DFT results

HSE predicts that CdPo (F$\bar{4}$3m, cubic) has a unit cell volume (Z = 4) of 308.3 Å³ and a volume per atom of 38.54 Å³.